{"formula": "RhYAs", "sg": "Pnma, No. 62", "xc": "r2SCAN", "average atomic basin volume of yttrium from Bader analysis [Å^3]": 14.6, "average atomic basin volume of rhodium from Bader analysis [Å^3]": 20.0, "average atomic basin volume of arsenic from Bader analysis [Å^3]": 20.6}
{"formula": "Y3PN5", "sg": "I4/mcm", "xc": "r2SCAN", "shear modulus G [GPa]": 81.3, "elastic modulus (E) [GPa]": 210, "Poisson's ratio σ": 0.29, "D_calc [g/cc]": 5.57, "hydrostatic bulk modulus [GPa]": 166, "universal anisotropy factor AU": 0.27}
{"formula": "Ag2PtNiO4", "sg": "P2/m, No. 10", "case": "+1.5% uniaxial deformation along [010]", "xc": "PET-OMat-S (machine-learned potential)", "strain energy per atom [meV/atom]": 1.524, "uniaxial normal stress (compression negative) [GPa]": 2.341}
{"formula": "TiYSbO6", "sg": "P-31c, No. 163", "xc": "HSE06", "theoretical electronic band gap [eV]": 4.75}
{"formula": "PdNb2Ti", "sg": "P4mm, No. 99", "xc": "r2SCAN", "n(Ti 3d) per atom summed over filled states": 2.8, "normalized first moment of the occupied Ti 3d projected density of states about EF [eV]": -1.56, "n(Nb 4d) per atom summed over filled states": 4.3, "normalized first moment of the occupied Nb 4d projected density of states about EF [eV]": -1.94, "n(Pd 4d) per atom summed over filled states": 9.2, "normalized first moment of the occupied Pd 4d projected density of states about EF [eV]": -3.88}
{"formula": "Zn2GeSiN4", "sg": "P2_1, No. 4", "case": "at a temperature of 300 K", "xc": "r2SCAN", "a-axis lattice thermal conductivity of a single 100 nm grain [W/mK]": 10, "κL along b in a single 100 nm grain [W/mK]": 13, "c-axis lattice thermal conductivity of a single 100 nm grain [W/mK]": 11}
{"formula": "ordered Ta0.5Nb0.5Zn2", "sg": "F-43m, No. 216", "xc": "r2SCAN", "absorption cross section per unit volume of a small sphere in water from 400 to 700 nm [μm²/μm³]": 14, "absorption cross section per unit volume of a small sphere in water from 700 to 1350 nm [μm²/μm³]": 5.0}
{"formula": "MoMnP2(11-20) slab", "sg": "P6_3/mmc, No. 194", "case": "t_film = 6.4 Å", "xc": "HSE06", "remark": "doubtful: it includes the strain energy of another functional's geometry", "E_surf [J m-2]": 2.35}